Simulation summary

Calculations on C1 Hg1 N2 (space group #14) with r2SCAN+rVV10 yield a C–N nearest-neighbor distance of 1.19 Å and a Hg–N nearest-neighbor distance of 2.08 Å.
With r2SCAN+U, we obtain for As1 Cr1 O6 V1 (space group #102) a magnitude of the V quadrupole coupling constant of 11.9 MHz, a position of the highest-frequency peak in the vanadium NQR spectrum of 2.55 MHz, an As-site Vzz of 1.25 ×10²¹ V/m², a η of the EFG at As of 0.40, a magnitude of the As quadrupole coupling constant of 9.39 MHz and a position of the highest-frequency peak in the arsenic NQR spectrum of 4.82 MHz.
Calculations on Co2 Mo1 (space group #63) with r²SCAN yield a modulus of rigidity of 96 GPa.
With r2SCAN+U, we obtain for F9 Np1 Rb5 (space group #36) a Np–F nearest-neighbor distance of 2.24 Å and a Rb–F nearest-neighbor distance of 2.72 Å.
Calculations on Co4 Ge3 Mn4 Sn1 Ti4 (space group #215) with r²SCAN yield an E_mix (ref. TiMnCoGe and TiMnCoSn, both F-43m) of 16.36 meV atom⁻¹.
Calculations on Am1 Li8 O6 (space group #148) with HSE yield a computed electronic band gap of 2.59 eV.
Calculations on Al2 La6 Ni1 (space group #189) with r²SCAN yield a reflectance at 450 nm of 63 %, a reflectance at 550 nm of 65 %, a reflectance at 633 nm of 69 % and a reflectance at 650 nm of 68 %.
Calculations on Ge1 Ho1 Li1 (space group #189) with r²SCAN yield a stiffness coefficient c11 of 118 GPa, a stiffness coefficient c12 of 28.1 GPa, a stiffness coefficient c13 of 39.4 GPa, a stiffness coefficient c33 of 148 GPa and a stiffness coefficient c44 of 67.7 GPa.
With r²SCAN, we obtain for a (012)-oriented Os1 Re1 Ru1 surface (space group #11) a surface energy of 3.57 J/m².
With r2SCAN+rVV10, we obtain for Ca1 Na2 Pu1 Se4 (space group #10) a computed electronic band gap of 0.75 eV.
With r²SCAN, we obtain for a (010)-oriented B4 Co5 Mg2 surface (space group #55) a work function Φ of 4.06 eV.
Calculations on Li3 O12 Rb1 Ta4 (space group #204) with GGA-PBEsol yield a mass per unit volume of 7.578 g/cc, an average nearest-neighbor distance of 2.053 Å, a unit-cell edge length a of 7.651 Å and an average of the 12 shortest interatomic distances from the Rb site of 2.744 Å.
Calculations on Ag8 Ba2 S7 (space group #31) with r²SCAN yield an E_above_hull of 0.0 meV atom⁻¹, a cohesive energy Ec of 3.50 eV per atom and a mass per unit volume of 5.94 g/cc.
With M06-2X, we obtain for Cl6 K1 Nb1 (space group #148) (at 8 GPa) a computed electronic band gap of 5.75 eV.
With HSE, we obtain for Hg4 Mg3 Se2 Te5 (space group #160) a computed electronic band gap of 0.30 eV.
With r²SCAN, we obtain for B2 Be7 C3 (space group #160) a mass per unit volume of 2.47 g/cc and a cohesive energy Ec of 5.25 eV per atom.